First-principles data

Formula; Space group; Case; Functional; Bulk modulus K [GPa]; expt.
BaIrGa; #129; -; r2SCAN+rVV10; 34; -
Y₄Co₄InGa; #83; -; PET-OMat-S (machine-learned potential); 82; -
ZrCo₃Ge₂; #12; -; DFT (r2SCAN); 149; -
AlSCl; #160; -; HSE06+D3; 23; -
BaSrYNbO₆; #86; -; DFT (r2SCAN); 146; -
La₃Zn₂; #139; -; DFT (r2SCAN); 38; -
Hg₃S₂Se; #71; -; MACE-MPA-0 (machine-learned potential); 62; -
Fr₂TlBiI₆; #225; -; r2SCAN+rVV10; 16; -
FeO₂; #122; -; r2SCAN+U; 21; -
Hf2TiRu3Fe3Ge3; Imm2; -; DFT (PBEsol); 228; -
BaCa3S4; P63/mmc; -; r2SCAN+rVV10; 58; -
Sr₃Se₂S; #164; -; r2SCAN+rVV10; 49; -
Sn₄SbSe₇; #8; -; DFT (PBEsol); 37; -
Ho2SbO2; I4/mmm; -; DFT (r2SCAN); 84; -
HfPd₆Ag; #65; Cmmm site ordering; PET-OMat-S (machine-learned potential); 154; -
Sc₃Ru₂RhGa₃; #189; -; DFT (r2SCAN); 135; -
Fe(VO)₂(PO₄)₂; #14; -; r2SCAN+U; 101; -
filled skutterudite ThRu₄P₁₂; -; -; DFT (r2SCAN); 178; -
YPt₂Cu₂; #139; -; DFT (r2SCAN); 141; -
TiFe₄Pd; #216; -; DFT (r2SCAN); 159; -
RuMo₂S₄; #2; -; DFT (r2SCAN); 54; -
In₂Te₂Se; #9; -; r2SCAN+rVV10; 25; -
CdGaIO₆; #163; -; DFT (r2SCAN); 129; -
YZr₄Rh₅; #123; -; DFT (r2SCAN); 148; -
Rb2CaCeO4; P2/m; -; DFT (r2SCAN); 75; -
LaZnAl₃; #119; -; DFT (r2SCAN); 74; -
Ba₃Rh₂In₂; #57; -; r2SCAN+rVV10; 43; -
SrCa₈As₆; #148; -; r2SCAN+rVV10; 41; -
IrSbAs; #14; -; DFT (r2SCAN); 149; -
MnHfN2; P3m1; -; r2SCAN+U; 183; -
cubic CdF₂; -; -; vdW-DF2; 92; bulk modulus 106 GPa
mullite-type Al₅O₆(BO₃); -; -; DFT (r2SCAN); 174; bulk modulus 148 GPa (ceramic, 99% dense)